Simulation summary

According to r²SCAN with HSE06 band edges, magnesium-site vanadium in NbMg2N3 (space group C2/c, No. 15) (remark: further charges may be stable) has an emission bandwidth at 300 K for hole capture by a center of charge +1 of 0.48 eV.
At the DFT-HSE06 level, a W_S center in 2H-WS2 shows a luminescence band width at 300 K for capture of an electron by the defect with charge +1 of 0.16 eV.
At the r²SCAN with HSE06 band edges level, a Bi_i center in TaBi3O7 (space group P-1, No. 2) (remark: further charges may be stable) shows an emission bandwidth at 300 K for hole capture by a center of charge +1 of 0.55 eV.
According to r²SCAN with HSE06 band edges, a N_Se center in Ca3SeS2 (space group P-3m1, No. 164) has a luminescence band width at 300 K for capture of an electron by the defect with charge 0 of 0.53 eV.
According to r²SCAN+rVV10 with HSE06 band edges, a Te_i center in Ga2GeTe (space group I-42d, No. 122) (remark: further charges may be stable) has an emission bandwidth at 300 K for hole capture by a center of charge -2 of 0.28 eV.
At the r²SCAN with HSE06 band edges level, K vacancy in KNa2O(OH) (space group I4mm) (remark: further charges may be stable) shows a luminescence band width at 300 K for capture of an electron by the defect with charge 0 of 0.64 eV.
At the r²SCAN with HSE06 band edges level, a Sb_Y center in cubic Y2O3 (site 8a at 0 0 0) shows a luminescence band width at 300 K for capture of an electron by the defect with charge +1 of 0.68 eV.
At the r²SCAN with HSE06 band edges level, interstitial H in Sr2TiO(PO4)2 (space group Cc) (remark: further charges may be stable) shows an emission bandwidth at 300 K for hole capture by a center of charge 0 of 0.73 eV.